Formula	Space group	Method	Result
lanthanum iridium platinum telluride (La₈IrPt₃Te₄)	R-3m	r2SCAN+rVV10	average QTAIM charge of La 1.55 e; average QTAIM charge of Ir -1.95 e; average QTAIM charge of Pt -1.78 e; average QTAIM charge of Te -1.28 e
BaGeF₆	R-3m	r²SCAN	average QTAIM charge of Ba 1.81 e; average QTAIM charge of Ge 2.79 e; average QTAIM charge of F -0.77 e
Yb-In-Ga compound Yb₂In₃Ga	P3m1	r²SCAN	average QTAIM charge of Yb 1.28 e; average QTAIM charge of In -0.61 e; average QTAIM charge of Ga -0.72 e
silver tin telluride (Ag₈SnTe₆)	Pmn2₁	r2SCAN+rVV10	average QTAIM charge of Ag 0.17 e; average QTAIM charge of Sn 0.81 e; average QTAIM charge of Te -0.36 e
Ca2CeThP4	P2/m	r2SCAN+rVV10	average QTAIM charge of Ca 1.46 e; average QTAIM charge of Ce 1.73 e; average QTAIM charge of Th 2.08 e; average QTAIM charge of P -1.68 e
Cu4Mo5O17	P-1	r²SCAN	average QTAIM charge of Cu 1.01 e; average QTAIM charge of Mo 2.71 e; average QTAIM charge of O -1.04 e
zinc manganese hafnium sulfide (ZnMnHfS₄)	Imma	r²SCAN	average QTAIM charge of Zn 1.00 e; average QTAIM charge of Mn 1.30 e; average QTAIM charge of Hf 2.28 e; average QTAIM charge of S -1.14 e
yttrium zinc neptunium oxide (YZnNpO₆)	P-31c	r²SCAN	average QTAIM charge of Y 2.33 e; average QTAIM charge of Zn 1.40 e; average QTAIM charge of Np 2.93 e; average QTAIM charge of O -1.11 e
Pb₃(PO₄)₂	C2/c	r²SCAN	average QTAIM charge of Pb 1.50 e; average QTAIM charge of P 3.85 e; average QTAIM charge of O -1.53 e
orthorhombic IrF₆	-	r2SCAN+rVV10	average QTAIM charge of Ir 2.80 e; average QTAIM charge of F -0.47 e
barium iridium bromide (Ba₄IrBr₃)	P2/c	r2SCAN+rVV10	average QTAIM charge of Ba 1.21 e; average QTAIM charge of Ir -2.21 e; average QTAIM charge of Br -0.88 e
Co-Rh-Pt compound CoRh₉Pt₂	P4/mmm	r²SCAN	average QTAIM charge of Co 0.51 e; average QTAIM charge of Rh 0.01 e; average QTAIM charge of Pt -0.31 e
Mg-Rh-Pt compound Mg₄RhPt	C2/m	r²SCAN	average QTAIM charge of Mg 1.48 e; average QTAIM charge of Rh -2.94 e; average QTAIM charge of Pt -2.98 e
Ta-V-Ir compound Ta₃V₃Ir₂	R32	r²SCAN	average QTAIM charge of Ta 0.75 e; average QTAIM charge of V 0.84 e; average QTAIM charge of Ir -2.37 e
La2Mg6Zn3	P-62m	r²SCAN	average QTAIM charge of La 1.33 e; average QTAIM charge of Zn -2.49 e
V-Mn-Fe compound V₄MnFe₃	P4/mmm	r²SCAN	average QTAIM charge of V 0.73 e; average QTAIM charge of Mn -0.56 e; average QTAIM charge of Fe -0.79 e
TeS₇Br₂	Pnma	r2SCAN+rVV10	average QTAIM charge of Te 1.12 e; average QTAIM charge of S -0.04 e; average QTAIM charge of Br -0.43 e
Sc2IrPd3Si4	P-4m2	r²SCAN	average QTAIM charge of Sc 1.65 e; average QTAIM charge of Ir -1.65 e; average QTAIM charge of Pd -1.27 e; average QTAIM charge of Si 0.54 e
PdSeS	P2₁2₁2₁	r2SCAN+rVV10	average QTAIM charge of Pd 0.29 e; average QTAIM charge of Se 0.04 e; average QTAIM charge of S -0.33 e
FrNaF2	P4/nmm	r²SCAN	average QTAIM charge of Fr 0.91 e; average QTAIM charge of Na 0.89 e; average QTAIM charge of F -0.90 e
Dy-Mg-Ag compound DyMgAg	P-62m	r²SCAN	average QTAIM charge of Dy 1.39 e; average QTAIM charge of Mg 1.26 e; average QTAIM charge of Ag -2.65 e
La-Ti-Nb-Ir compound LaTiNbIr₂	I-4m2	r²SCAN	average QTAIM charge of La 1.49 e; average QTAIM charge of Ti 1.37 e; average QTAIM charge of Nb 1.08 e; average QTAIM charge of Ir -1.97 e
tongbaite (Cr₃C₂)	-	r²SCAN	average QTAIM charge of Cr 1.00 e; average QTAIM charge of C -1.50 e
KZnAsTe₃	P2₁/m	r2SCAN+rVV10	average QTAIM charge of K 0.80 e; average QTAIM charge of Zn 0.55 e; average QTAIM charge of As 0.29 e; average QTAIM charge of Te -0.55 e
lithium gallium fluoride (Li₃GaF₆)	C2/c	r²SCAN	average QTAIM charge of Li 0.92 e; average QTAIM charge of Ga 2.20 e; average QTAIM charge of F -0.83 e
potassium copper titanium selenide (KCuTiSe₃)	P2₁/m	r²SCAN	average QTAIM charge of K 0.82 e; average QTAIM charge of Cu 0.35 e; average QTAIM charge of Ti 1.73 e; average QTAIM charge of Se -0.97 e
Ti-Mo compound Ti₅Mo₃	Pmm2	r²SCAN	average QTAIM charge of Ti 0.67 e; average QTAIM charge of Mo -1.11 e
Nb-Zn compound Nb₆Zn₇	R-3m	r²SCAN	average QTAIM charge of Nb 0.52 e; average QTAIM charge of Zn -0.44 e
Cs4PbGe3Br12	Im-3m	r2SCAN+rVV10	average QTAIM charge of Cs 0.87 e; average QTAIM charge of Pb 1.15 e; average QTAIM charge of Ge 1.01 e; average QTAIM charge of Br -0.64 e
beta-Li₃TaO₄	C2/c	r²SCAN	average QTAIM charge of Li 0.90 e; average QTAIM charge of Ta 2.93 e; average QTAIM charge of O -1.41 e
Hf-Au-Al compound Hf₂Au₂Al	Cmmm	r²SCAN	average QTAIM charge of Hf 1.24 e; average QTAIM charge of Au -1.45 e; average QTAIM charge of Al 0.41 e
Nb-W compound NbW₅	Cmmm	r²SCAN	average QTAIM charge of Nb 0.80 e; average QTAIM charge of W -0.16 e